{"formula": "Mo", "sg": "Im-3m", "xc": "DFT-r2SCAN", "cohesive energy [eV atom⁻¹]": 5.62, "observed": "cohesive energy = 157 kcal/mol (300 K)"}
{"formula": "fct PtFe", "case": "dilute Y solute", "xc": "DFT-r2SCAN", "remark": "it replaces Fe; with a chemical potential of -0.43 eV for the replaced atom", "solution energy relative to the elemental solute [eV]": -1.20}